DFT results

formula; symmetry; system; method; remark; result
MgCd2HgTe4; Pm; -; DFT (r2SCAN); -; hole effective mass (harmonic mean over directions) 0.205 m₀
FrRuCl2F4; P-1; -; hybrid DFT (HSE06); not the ground state; atomic volume 24.6 Å³ per atom
WAl2O6; P-31m; conduction-band electrons; r2SCAN with spin–orbit coupling; -; "Seebeck coefficient S at T = 900 K and doping concentration 1e+18 cm⁻³ -844 μV K⁻¹; Seebeck coefficient S at T = 900 K and doping concentration 1e+19 cm⁻³ -645 μV K⁻¹; Seebeck coefficient S at T = 900 K and doping concentration 1e+20 cm⁻³ -447 μV K⁻¹; Seebeck coefficient S at T = 900 K and doping concentration 1e+21 cm⁻³ -249 μV K⁻¹"
Ga2Ti6C; P4/mmm; -; DFT (r2SCAN); -; "CIELAB lightness 77; redness (a*) -2; CIELAB b* (+ yellow, − blue) 1; C* 2"
CuBa2F6; Cmce; -; DFT (r2SCAN); -; "elastic shear modulus 22.6 GPa; E-modulus 59.9 GPa; lateral contraction ratio ν 0.33; calculated density 5.51 g/cm³; bulk modulus B 56.7 GPa; A^U 0.60"
Zr6C2NS3; C2/m; -; DFT (r2SCAN); -; "minimum zirconium–carbon bond distance d_min 2.31 Å; minimum zirconium–nitrogen bond distance d_min 2.32 Å; minimum zirconium–sulfur bond distance d_min 2.69 Å"
Ir5WV2; Pbam; -; DFT (r2SCAN); -; DOS at the Fermi level 0.58 per eV per atom
Ga2CuLiSeS3; Cm; -; PET-OMat-S (machine-learned potential); -; atomic volume 20.3 Å³ per atom
α-ThSi2-type lanthanum disilicide; I41/amd; -; DFT (r2SCAN); -; "Im ε_inter at ħω = 0.5 eV 67; Im ε_inter at ħω = 0.75 eV 33; Im ε_inter at ħω = 1 eV 26; Im ε_inter at ħω = 1.25 eV 24; Im ε_inter at ħω = 1.5 eV 21; Im ε_inter at ħω = 2 eV 17"
Ga3La12N4; Im-3m; -; r2SCAN+rVV10; -; heat of formation -0.86 eV per atom
ULiNaSe3; C2/m; -; DFT (r2SCAN); -; heat of formation -1.54 eV per atom
Sr2Ba3Si2N6; C2/c; -; r2SCAN with spin–orbit coupling; -; intrinsic Seebeck coefficient at 900 K -645 μV K⁻¹